Computed values

r2SCAN with HSE06 band edges run on Cu2 Ge1 Se4 Sr1 (space group Ama2, #40), Mg atom occupying a Cu lattice site (Mg_Cu), at the allowed chemical potentials that minimize its formation energy finished: formation energy E_f of the defect with charge +1 for a Fermi level at the top of the valence band = 0.05 eV, formation energy E_f of the defect with charge -1 for a Fermi level at the top of the valence band = 3.04 eV, formation energy E_f of the defect with charge -2 for a Fermi level at the top of the valence band = 5.06 eV
r2SCAN run on Fe9 Ta2 Y1 (space group R-3m, #166) finished: resistivity–mean free path product along the worst axis = 30.0 ×10⁻¹⁶ Ω m², transport spin polarisation = 20 %
r2SCAN+rVV10 run on Mn1 Na4 Np3 Se8 (space group R-3m, #166) finished: Mn 3d PDOS at E_F (states/eV/Mn atom) = 0.008, Np 6d PDOS at E_F (states/eV/Np atom) = 0.070, Np 5f PDOS at E_F (states/eV/Np atom) = 0.67, Se 4p PDOS at E_F (states/eV/Se atom) = 0.060
r2SCAN+rVV10 run on Pu1 Rb2 S4 Sc1 (space group P2/m, #10) finished: S 3p orbital occupancy per atom = 4.9, band center ε_3p − E_VBM of occupied S states = -2.96 eV
r2SCAN run on Mg2TeO5 (space group C2/c), at 600 K finished: percentage ratio of third-order to harmonic forces under classical thermal sampling = 19, percentage of the inverse lifetime of heat-carrying phonons due to four-phonon collisions = 10, percentage of κ_lat carried by phonon coherences = 15
r2SCAN+rVV10 run on C6H12O4 (space group P2/c, #13) finished: E_above_hull = 382 meV/atom, E_coh = 4.15 eV per atom, mass per unit volume = 1.43 g/cm^3
r2SCAN+rVV10 run on CuZn(110)–1L WS2 interface finished: work of separation without relaxation = 0.503 J/m², out-of-plane spacing between the 2D layer and the electrode = 2.60 angstrom, WF of the contact = 4.74 eV, VL shift on addition of the two-dimensional layer = -0.335 eV
r2SCAN+U run on Ce3 O7 Ti1 (space group Cmcm, #63) finished: volume = 13.9 Å^3/atom
r2SCAN and r2SCAN+rVV10 run on Cd2 Hg1 S3 (space group Cc, #9) finished: refractive index n_b (E ∥ b) = 2.552, refractive index with the optical electric field at polar angle 79° from the z-axis and azimuthal angle 0° from the x-axis = 2.556, refractive index with the optical electric field at polar angle 11° from the z-axis and azimuthal angle 180° from the x-axis = 2.568
r2SCAN run on Ca1 Ga1 Mg1 Sr1 (space group F-43m, #216) finished: K_0 = 30 GPa
r2SCAN+rVV10 with HSE06 band edges run on Ge1 S3 Si1 (space group P21/c, #14), F atom occupying a S lattice site (F_S), site multiplicity 4, Wyckoff letter e, coordinates 0.05 0.66 0.9 (remark: further charges may be stable) finished: E_ZPL (hole capture, initial charge -1) = 1.91 eV, lattice relaxation energy for hole capture by the -1 charge state = 1.18 eV, ⟨ħω⟩ (h⁺ capture, initial q = -1) = 24 meV, classical nonradiative hole-trapping barrier (defect charge -1 before capture) = 0.11 eV, peak photon energy emitted if hole capture by the -1 charge state is radiative = 0.73 eV, luminescence band width at 300 K for capture of a hole by the defect with charge -1 = 0.60 eV
r2SCAN run on Au2 Pt1 (space group I4/mmm, #139) finished: free-carrier plasma energy without interband screening = 7.20 eV, minimum Drude plasma frequency over polarization directions = 6.75 eV, localized surface plasmon resonance quality factor −ε_1/ε_2 at 633 nm = 0.57, total solar absorptance of an opaque surface = 32 %, visible light transmission (VLT) through a 10 nm film = 27 %, width of the hyperbolic region = 0.00 eV
r2SCAN+rVV10 with HSE06 band edges run on Cu1 Ge1 La3 Se7 (space group P63, #173) finished: p-type pinning level above the valence band edge = -0.12 eV, n-type pinning energy below the conduction band minimum = 0.43 eV
r2SCAN+rVV10 with HSE06 band edges run on cubic LaRu2(110) deposited on rhombohedral Ga2O3(01-12) (remark: this method failed a lab check: a barrier's change between two metals on one substrate) finished: Φ_Bn = 0.76 eV, Φ_Bp = 3.88 eV
r2SCAN+rVV10 run on cubic perovskite cesium calcium bromide (space group Pm-3m, #221) finished: average partial charge on cesium by Bader partitioning = 0.88 e, average partial charge on calcium by Bader partitioning = 1.55 e, average partial charge on bromine by Bader partitioning = -0.81 e
r2SCAN run on cesium selenite (space group P-3m1, #164) finished: density of states effective mass for electrons = 6.5 m0, effective conduction band density of states (300 K) = 4.2e+20 cm^-3, energy offset of the second conduction band from the first = 0.11 eV, hole effective mass = 3.9 m0, m_h* (DOS) = 6.7 m0, N_v at 300 K = 4.4e+20 cm^-3